Calculated properties

[r²SCAN+rVV10, against HSE06's band edges] ordered Mg₀.₂₅Hg₀.₅Cd₀.₂₅S (#121), cobalt at an interstitial site (Coᵢ): deepest defect energy level (above the VBM or below the CBM, whichever is closer) = 0.28 eV